First-principles data

- lithium aluminum niobium oxide (Li2AlNbO5) (P4/nmm): r2SCAN+D4 volume of the conventional unit cell (18 atoms) 194.8 Å³
- NaCuMgSnSe4 (I-4): HISS unit cell volume 426.5 Å³, number of formula units Z 2, volume per atom 26.66 Å³
- HfN (hafnium nitride) (F-43m): DFT (r2SCAN) unit cell volume (8 atoms) 116.3 Å³, volume per atom 14.54 Å³
- potassium europium sulfide (KEuS2) (R-3m): DFT (PBE) cell volume (hexagonal axes) 332.4 Å³, number of formula units Z 3, volume per atom 27.70 Å³
- BaSrAl4 (F-43m): DFT (r2SCAN) volume of the conventional unit cell 590.7 Å³, number of atoms in the cell 24
- PbBiCuFe2Se6 (Cm): DFT (r2SCAN) volume of the conventional unit cell 1096 Å³, number of formula units Z 4
- NbMo6 intermetallic (C2/m): PET-MAD-S 1.6 (machine-learned potential) cell volume (Z = 2) 224.3 Å³
- YCr(BO3)2 (R-3): DFT (r2SCAN) cell volume V (hexagonal axes, 30 atoms) 305.4 Å³
- BaAu2S2 (I41/amd): DFT (r2SCAN) unit cell volume (Z = 4) 541.6 Å³
- yttrium scandium indium nitride (YScIn2N4) (R-3m): PET-OMAD-S+D3(BJ) (machine-learned potential) unit-cell volume (hexagonal axes) 295.5 Å³, number of formula units Z 3, volume per atom 12.31 Å³
- VRh3 (Pm-3m): DFT (r2SCAN) volume of the unit cell 53.74 Å³, number of atoms in the cell 4
- La6N4SeS (C2/m): DFT (PBEsol) unit cell volume 490.1 Å³, number of atoms in the cell 24, volume per atom 20.42 Å³